Calculated properties

Gd₂Sr₂Ge₂O (I4/mmm) / r2SCAN / Im ε_inter at ħω = 0.5 eV: 6.8 / Im ε_inter at ħω = 0.75 eV: 4.6 / Im ε_inter at ħω = 1 eV: 8.4 / Im ε_inter at ħω = 1.25 eV: 11 / Im ε_inter at ħω = 1.5 eV: 13 / Im ε_inter at ħω = 2 eV: 11